At the DFT-HSE06 level, the Ga_Al–C_N complex in wurtzite AlN (P6_3mc) (remark: C_N–Ga_Al(+5) may not be converged) shows a total magnetization for charge state q = +5 of 0 μ_B.
At the DFT-HSE06 level, the Y_Zr–Ta_Hf complex in ordered Hf0.5Zr0.5O2 (Pc) (long-range-ordered alloy) (remark: some electrons of Ta_Hf–Y_Zr(-5) may be the host's own; Ta_Hf–Y_Zr(-5) may not be converged) shows a total magnetization for charge state q = -5 of 1 μ_B.
At the DFT-HSE06 level, the Ga_Zr–C_O complex in monoclinic ZrO2 (P2_1/c) shows a total magnetization for charge state q = +3 of 0 μ_B, a total magnetization for charge state q = +2 of 1 μ_B, a total magnetization for charge state q = +1 of 0 μ_B and a total magnetization for charge state q = -3 of 0 μ_B.
At the DFT-HSE06 level, the Sr_Hf–Lu_Hf complex in m-HfO2 (remark: the host may rearrange around Lu_Hf–Sr_Hf(+2)) shows a total magnetization for charge state q = +2 of 3 μ_B.
At the DFT-HSE06 level, O vacancy in cubic Sc2O3 (Ia-3) shows a total magnetization for charge state q = +2 of 0 μ_B, a total magnetization for charge state q = +1 of 1 μ_B, a total magnetization for charge state q = 0 of 0 μ_B and a total magnetization for charge state q = -1 of 1 μ_B.
According to DFT-HSE06, the O_C–O_C complex in 4H-SiC has a total magnetization for charge state q = +2 of 0 μ_B, a total magnetization for charge state q = 0 of 0 μ_B and a total magnetization for charge state q = -1 of 1 μ_B.
According to DFT-HSE06, the Ga_i–Mn_Ga complex in alpha-GaN (remark: Mn_Ga–Ga_i(+2) has rearranged away from the named sites) has a total magnetization for charge state q = +2 of 5 μ_B.
At the DFT-HSE06 level, a v_N center in Si2N2O (Cmc2_1) (remark: v_N(0) can rearrange into a lower defect; v_N can rearrange into a lower defect) shows a total magnetization for charge state q = 0 of 1 μ_B.
According to DFT-HSE06, the Se_As–B_Ga complex in ZB GaAs has a total magnetization for charge state q = +1 of 0 μ_B.
At the DFT-HSE06 level, the F_O–C_O complex in quartz (SiO2) (P3_221) (remark: the host may rearrange around C_O–F_O(+3); C_O–F_O(+3) may not be converged) shows a total magnetization for charge state q = +3 of 0 μ_B.
According to DFT-HSE06, the La_Ca–La_Ca complex in α-CaF2 (remark: the host may rearrange around La_Ca–La_Ca(-2); another spin is within 0.1 eV) has a total magnetization for charge state q = -2 of 2 μ_B.
At the DFT-HSE06 level, the P_Si–B_Si complex in beta-Si3N4 (remark: some electrons of B_Si–P_Si(-4) may be the host's own; B_Si–P_Si(-4) may not be converged) shows a total magnetization for charge state q = -4 of 0 μ_B.
According to DFT-HSE06, the N_O–Ga_Zn complex in InGaZnO4 (P2/m) (long-range-ordered alloy) (remark: Ga_Zn–N_O(+4) may not be converged) has a total magnetization for charge state q = +4 of 2 μ_B.